Mg3IrCu2 (space group P-3m1)
functional: r²SCAN
plasma frequency: 5.47 eV
rms Fermi velocity: 7.66 ×10⁵ m/s
resistivity times mean free path: 13.2 ×10⁻¹⁶ Ω m²
lowest plasma frequency: 5.02 eV
highest plasma frequency: 5.69 eV
resistivity times mean free path along best axis: 12.4 ×10⁻¹⁶ Ω m²

Ag2CdSiTe2Se2 (space group C2)
functional: r2SCAN+rVV10 shifted to the HSE06 gap
computed onset above band gap: 0.06 eV
onset of direct absorption at 10 per μm: 2.38 eV
direct absorption at 589 nm: 5.4 per μm
efficiency of an ideal solar cell 0.5 μm thick by direct absorption: 30.5 %